DFT results

compound	space group	system	functional	result
pyrite-type zinc diselenide(210)	-	-	the study of adsorption in HSE06+D4 (starting from r2SCAN's structures)	adsorption energy E_ads of CO calculated using HSE06 with the D4 dispersion correction -0.48 eV
tetragonal Hf2Fe5SiB2	P4/mbm	-	r2SCAN	boron electric field gradient (Vzz) -0.14 ×10²¹ V/m²; asymmetry parameter of the electric field gradient at B 0.47; magnitude of the B quadrupole coupling constant 0.141 MHz; frequency of the uppermost B NQR line 0.073 MHz
rhombohedral MgCd4S3Se2	R3m	-	MACE-MPA-0 (machine-learned potential)	wavenumber of the lowest-lying optical phonon at the Brillouin zone centre (negative if imaginary) 24.92 cm^-1
rhombohedral Ba2Hf7O16	R-3	600 K	r2SCAN	third-order force as a percentage of the second-order force for classical thermal displacements 19; four-phonon share of heat-carrying phonon scattering in per cent 15; 100 × κC/(κP + κC) 33
monoclinic Ba2CeReO6	C2/m	-	r2SCAN+U	hull distance 10 meV per atom; ρ_calc 7.56 g/cm3
M'-YTaO4	P2/c	-	r2SCAN	Raman shift of the strongest line 815 cm^-1; area percentage of the strongest Raman peak 28; absolute Raman scattering efficiency of the strongest line 200 ×10⁻⁹ per cm per sr; total Raman scattering efficiency 730 ×10⁻⁹ per cm per sr; average electronic dielectric constant 4.30
rhombohedral Cs5CuAs2	R-3m	-	HSE06	directional harmonic mean hole mass ⟨1/mh*⟩⁻¹ 0.865 m_0
hexagonal Mg14ZrNi	P-6m2	-	r2SCAN	Mg–Ni nearest-neighbor distance 2.92 Å; Mg–Mg nearest-neighbor distance 2.99 Å; Mg–Zr nearest-neighbor distance 3.13 Å